{"formula": "Mo0.75W0.25Se2 on ZrS2", "xc": "r²SCAN+rVV10 with HSE06 band edges", "conduction band offset (Mo0.75W0.25Se2 relative to ZrS2) [eV]": 1.19}
{"formula": "monoclinic F7IrYb", "sg": "No. 4", "xc": "r2SCAN", "enthalpy of formation [eV atom⁻¹]": -2.75}
{"formula": "orthorhombic Au4CaLa", "sg": "No. 44", "xc": "r2SCAN", "volume [A^3/atom]": 23.2}
{"formula": "monoclinic Ba2Cu2Zn3", "sg": "No. 12", "xc": "r2SCAN", "Ba 5p orbital occupancy per atom": 6.0, "DOS-weighted average of E − EF over occupied Ba 5p states [eV]": -14.15, "Cu 3d orbital occupancy per atom": 9.8, "DOS-weighted average of E − EF over occupied Cu 3d states [eV]": -3.10, "Zn 3d orbital occupancy per atom": 10, "DOS-weighted average of E − EF over occupied Zn 3d states [eV]": -7.36}